When Tutton's salt Cs₂Mg(SO₄)₂·6H₂O is calculated with HSE06 hybrid DFT, the calculated direct band gap is 6.94 eV and the calculated fundamental gap including spin–orbit effects is 6.94 eV.

We ran HSE06 hybrid DFT on copper bismuthate [I4/mmm] and found that its calculated direct band gap is 2.12 eV and its calculated fundamental gap including spin–orbit effects is 2.02 eV. In experiments on Bi2CuO4 (phase not stated), the band gap is 1.5 eV (photocathode material).

When bismuth scandate [Pnma] is calculated with HSE06 hybrid DFT, the calculated direct band gap is 3.82 eV and the calculated fundamental gap including spin–orbit effects is 3.48 eV.

We ran HSE06 hybrid DFT on potassium ferrate(VI) [Pnma] and found that its calculated direct band gap is 3.62 eV, its ρ_calc is 2.78 g/cm3 and its energy above the lowest-energy combination of other phases is 116 meV per atom. In the lab, K2FeO4 (Pnma) shows a density of 2.829 g/cm³.

We ran r2SCAN meta-GGA on Li₂N₅Ti₂V [Cm] and found that its calculated direct band gap is 1.17 eV.

When Rb3U2O5F2 [Cmcm] is calculated with HSE06 hybrid DFT, the calculated direct band gap is 2.67 eV.

We ran HSE06 hybrid DFT on RbNaHfTeO6 [F-43m] and found that its calculated direct band gap is 4.48 eV and its calculated fundamental gap including spin–orbit effects is 4.45 eV.

When BaIn₂La₂S₇ [Pbam] is calculated with HSE06 hybrid DFT, the calculated direct band gap is 2.24 eV and the calculated fundamental gap including spin–orbit effects is 2.23 eV.

We ran r2SCAN+rVV10 on 2H-SnS2 [P-3m1] and found that its calculated direct band gap is 2.20 eV. In experiments on it, the smallest direct gap is 2.88 eV (CdI2 type (C6), direct transition, optical absorption).

We ran r2SCAN+U on CoGe₂O₇Sr₂ [P4̄2₁m] and found that its calculated direct band gap is 2.69 eV and its calculated fundamental gap including spin–orbit effects is 2.62 eV.

When CrHg₂O₆Pa [R3̄] is calculated with HSE06 hybrid DFT, the calculated direct band gap is 2.60 eV and the calculated fundamental gap including spin–orbit effects is 2.26 eV.

When Ca₃Si₄ [P6₃/m] is calculated with HSE06 hybrid DFT, the calculated direct band gap is 0.81 eV.